Simulation summary

compound & symmetry & system & method & remark & total magnetic moment per atom [μB/atom] \\
\hline
cubic TlBiSe$_{2}$ & Fd$\bar{3}$m & - & r2SCAN+rVV10 & - & 0.00 \\
CrO3 & P3121 & - & r2SCAN+rVV10 & - & 0.00 \\
rhombohedral AlGeS$_{3}$ & R$\bar{3}$ & - & r2SCAN+D4 & - & 0.00 \\
cubic OsSn$_{2}$ & Fm$\bar{3}$m & - & r2SCAN & - & 0.00 \\
trigonal BiHg$_{2}$Zr$_{4}$N$_{3}$ & P$\bar{3}$m1 & - & r2SCAN & - & 0.00 \\
tetragonal Cs$_{2}$RbMnF$_{6}$ & I4/mmm & - & r2SCAN+U & the magnetic order is undecided & 0.40 \\
monoclinic AgRhF$_{4}$ & P2/m & - & r2SCAN & - & 0.00 \\
orthorhombic LiSc$_{3}$C$_{4}$ & Immm & - & r2SCAN & - & 0.00 \\
rhombohedral Y$_{3}$Mg$_{3}$N$_{5}$ & R3m & - & r2SCAN & - & 0.00 \\
rhombohedral Ti$_{2}$NiBe$_{3}$ & R$\bar{3}$m & - & r2SCAN & - & 0.34 \\
cubic AcOsN$_{3}$ & Pm$\bar{3}$m & - & r2SCAN+rVV10 & - & 0.00 \\
trigonal K$_{2}$Sn$_{2}$Si$_{2}$O$_{7}$ & P$\bar{3}$m1 & - & r2SCAN+rVV10 & - & 0.00 \\
tetragonal V$_{3}$HfCN$_{3}$ & P4mm & constrained to the Ti$_{3}$HfCN$_{3}$ lattice & PBE & - & 0.11 \\
LiCu2Si & Fm-3m & - & r2SCAN & - & 0.00 \\
ScMnNi & Imma & - & r2SCAN & - & 1.00 \\
tetragonal SrOs$_{2}$P$_{2}$ & I4/mmm & - & r2SCAN & - & 0.00 \\
orthorhombic CoMnS$_{2}$ & Pmc2$_{1}$ & - & r2SCAN+rVV10 & - & 0.50 \\
rhombohedral La$_{2}$NiPtO$_{6}$ & R$\bar{3}$ & - & r2SCAN+U & - & 0.00 \\
tetragonal RhCd$_{2}$ & P4/mmm & - & r2SCAN & - & 0.00 \\
K2CuF5 & Pnma & - & r2SCAN & - & 0.00 \\
orthorhombic K$_{8}$Li$_{5}$Be$_{7}$AlF$_{30}$ & Pmm2 & - & r2SCAN+rVV10 & - & 0.00 \\
tetragonal MnFeB & P4/mbm & - & r2SCAN & - & 1.70 \\
rhombohedral Lu$_{2}$AgTaO$_{6}$ & R3 & - & r2SCANh & - & 0.00 \\
orthorhombic K$_{7}$Ni$_{4}$S$_{2}$Cl$_{6}$ & Cmmm & - & r2SCAN & the magnetic order is undecided & 0.11 \\
Rb2SnCl4 & C2/m & - & r2SCAN+rVV10 & - & 0.00 \\
rhombohedral Fe$_{3}$ZrF$_{13}$ & R$\bar{3}$m & - & r2SCAN & - & 0.00 \\
trigonal CoCuAl & P3m1 & - & LDA & - & 0.40 \\
rhombohedral CrWO$_{3}$F$_{3}$ & R3 & - & r2SCAN+U & - & 0.00 \\
WMoO4 & P21 & - & r2SCAN & - & 0.00 \\
rhombohedral Rh$_{4}$Ge$_{3}$Sb$_{6}$Te$_{3}$ & R3 & - & r2SCAN & - & 0.00 \\
LiTcO2F4 & P-421m & - & r2SCAN+rVV10 & - & 0.00 \\
Hf3TiC2Cl4 & P3m1 & - & r2SCAN+rVV10 & - & 0.00 \\